DFT results

## Cu2ZnSiSe2S2 (space group P1)
r2SCAN, without spin-orbit coupling, at 300 K results
electron DOS mass: 0.19 m0
hole density-of-states effective mass: 1.51 m0

## InAl2N3 (space group Cmc2_1)
r²SCAN results
electron DOS mass: 0.28 m0
hole density-of-states effective mass: 2.12 m0
closest approach in energy of the next band to the lowest conduction band in the vicinity of the CBM: 2.28 eV
effective electron mass m_n* in the direction of lowest mass: 0.28 m0
largest principal value of the conduction-band effective mass tensor: 0.29 m0
magnitude of the exchange splitting of the conduction band edge: 0.00 eV